DFT results

With HSE06 + spin-orbit coupling, we obtain for negative charge carriers (e⁻) in magnesium selenate (MgSeO4) (Cmcm, orthorhombic) a Seebeck coefficient at 600 K (doping 1e+18 per cm³) of -496 μV/K, a Seebeck coefficient at 600 K (doping 1e+19 per cm³) of -300 μV/K and a Seebeck coefficient at 600 K (doping 1e+20 per cm³) of -126 μV/K.
With DFT-r2SCAN, we obtain for ScZn11Ga (C2/m) a quadrupole coupling size (Ga) of 6.83 MHz and a highest NQR line (Ga) of 3.43 MHz.
With DFT-r2SCAN, we obtain for vanadium digermanide (VGe2) (I4/mmm, tetragonal) an elastic Debye temperature of 526.1 K.
Calculations on Rb2Li2USe4 (C2/m) with r²SCAN+rVV10 yield an energy above hull of 0.0 meV/atom, a cohesive energy of 3.97 eV/atom, a density of 4.99 g/cm³ and a formation energy with spin-orbit coupling of -1.553 eV/atom.
Calculations on the B–Ga complex (B_Mg–Ga_Mg) in magnesium oxide (MgO) with DFT-r2SCAN yield a metastable transition level above valence band (+2/+1) of 4.45 eV, a metastable transition level above valence band (+1/0) of 4.06 eV and a metastable transition level above valence band (0/-1) of 5.10 eV.
Calculations on chalcopyrite In0.5Ga0.5P (I-42d, tetragonal) with DFT-r2SCAN yield a largest shear thickness coupling k2 of 0.0 %, a largest clamped film e31f of 0.05 C/m² and a largest harvesting figure of 0 GPa.
With DFT-r2SCAN, we obtain for AlTaRu2 (P4/mmm, tetragonal) a states at the Fermi level of 0.085 per eV per atom.
Calculations on MgPd8Zn2 (C2/m) with DFT-r2SCAN yield a states at the Fermi level of 0.45 per eV per atom.
Calculations on ordered GeSe0.5S0.25Te0.25 (Cmmm, orthorhombic) with DFT-r2SCAN yield a lowest optical phonon at the zone centre (negative if imaginary) of -132.2 cm⁻¹.
With r²SCAN+rVV10, we obtain for bismuth selenide (Bi2Se3) (P21/m, monoclinic) an isochoric specific heat at 298 K of 0.186 J/(g K).
With r²SCAN + spin-orbit coupling, we obtain for LaO2H2Cl (Pnma, orthorhombic) a valence spin splitting of 0.00 meV, a valence spin splitting coefficient α of 0.00 eV Å, a conduction spin splitting of 0.00 meV and a conduction spin splitting coefficient α of 0.00 eV Å.
With DFT-r2SCAN, we obtain for IrPtZnO6 (P-31c, trigonal) a shear modulus of 56.6 GPa, a Young's modulus of 151 GPa, a Poisson ratio of 0.33, a density of 9.18 g/cm³, a hydrostatic bulk modulus of 139 GPa and a universal anisotropy index of 1.2.
Calculations on V2TaC2 (R-3m, rhombohedral) with DFT (LDA) yield a volume of 10.7 Å³/atom.
Calculations on electrons in CaGa2As2 (R-3m) with HSE06 + spin-orbit coupling yield a highest power factor over relaxation time (300 K) of 17 ×10¹⁰ W/(m K² s), a highest power factor over relaxation time (600 K) of 46 ×10¹⁰ W/(m K² s) and a highest power factor over relaxation time (900 K) of 82 ×10¹⁰ W/(m K² s).
Calculations on Ca2IrRhN2 (Pmmm) with r²SCAN+SOC yield a volume of 16.2 Å³/atom.
Calculations on a neutral As vacancy in Bi2AsS2 (C2/m) (As-rich) with r²SCAN+rVV10 yield a unrelaxed formation energy of 2.08 eV and a change of net moment of 1 μB.
With HSE06 + spin-orbit coupling, we obtain for the AlSb–In0.25Ga0.75As0.375Sb0.625 heterointerface grown on Al0.3125Ga0.6875Sb(001) an electron barrier from the first layer into the second of -0.900 eV, a hole barrier from the first layer into the second of -0.355 eV, a theoretical first layer's gap of 1.483 eV and a theoretical second layer's gap of 0.227 eV.
With r²SCAN+rVV10, we obtain for C15H11ClO2 (P21) an energy above hull of 203 meV/atom, a cohesive energy of 5.26 eV/atom and a density of 1.50 g/cm³.
With r²SCAN+rVV10, we obtain for C20H13BrO2S (P-1, triclinic) a volume of 10.4 Å³/atom.
Calculations on Ga6ScLa (P4/mmm, tetragonal) with DFT-r2SCAN yield a shear modulus of 39.0 GPa, a Young's modulus of 98.9 GPa, a Poisson ratio of 0.27, a density of 6.41 g/cm³, a hydrostatic bulk modulus of 70.7 GPa and a universal anisotropy index of 0.05.
Calculations on ordered CaIrIn1.5Ga0.5 (Cm, monoclinic) with DFT-r2SCAN yield an elastic constant (C11) of 91.2 GPa, an elastic constant (C12) of 54.9 GPa, an elastic constant (C13) of 45.8 GPa, an elastic constant (C22) of 103 GPa, an elastic constant (C23) of 90.2 GPa and an elastic constant (C33) of 103 GPa.
Calculations on InMnLa3S7 (P63, hexagonal) with r²SCAN shifted to the HSE06 gap yield a refractive index at long wavelengths of 2.46, an electronic permittivity of 6.06, a refractive index at 589 nm of 2.60, a birefringence at long wavelengths of 0.013, a birefringence at 589 nm of 0.029 and a Abbe number of 14.
Calculations on Ta2UOS6Cl6 (P-1, triclinic) with r²SCAN+rVV10 yield a bulk modulus of 14 GPa.
With r²SCAN+rVV10, we obtain for AgGaTeS (Cc) an energy above hull of 27 meV/atom, a cohesive energy of 3.38 eV/atom, a density of 5.53 g/cm³ and a formation energy with spin-orbit coupling of -0.430 eV/atom.